DFT results

Crystal	Space group	Case	Functional	Remark	Calculated band-gap energy [eV]	experimental value
BaTm2ZnO5	Pnma	-	r²SCAN	4f levels left out	3.68	-
Ga2TeSe2	I4_1md, #109	-	HSE06	-	2.52	-
In2AlAsSb2	I-4m2, #119	-	LDA	-	0.00	-
Tl3In2Br5	C2/m	-	HSE06	-	2.11	-
Li2YPuS4	P2/m, #10	-	r²SCAN	-	0.67	-
ScYAl2N4	P2/m, #10	-	PBEsol	-	0.54	-
ordered AlSb0.5As0.5	I-42d, #122	-	HSE06	-	1.83	-
Ni3B7O13Cl	F-43c, #219	-	HSE06	-	4.64	-
BaPb3Te4	Cmmm, #65	-	GLLB-SC	-	2.02	-
AgGa3(NO2)4(NO3)16	P1, #1	-	HSE06	-	1.64	-
PdSe	P42/mbc	on the r2SCAN structure	mBJ	-	0.54	PdSe (B34, P42/m): band gap = 0.2 eV (polycrystal, thermal gap, n-type)
D024 ZrPt3	P6_3/mmc, #194	(0001) surface, 6.9 Å thick film	r²SCAN	-	0.00	-
Na24Er7BiBr48	P-1	-	DD-RSH-CAM	4f levels left out	6.08	-
α-Rh2O3	-	-	HSE06	-	2.53	optical gap = 1.22 eV (Rh2O3-I, corundum, indirect, weak transition near 830 nm, reflectance)
EuHfF7	P2_1, #4	-	r²SCAN	-	0.90	-
beta-SrCN2	-	at p = 2 GPa	rev-vdW-DF2	-	3.05	-